Task: estimate the r2SCAN result for titanium oxydifluoride in Cmmm (fixed NbOF2 cell).
Answer: computed minimum direct band gap 2.048 eV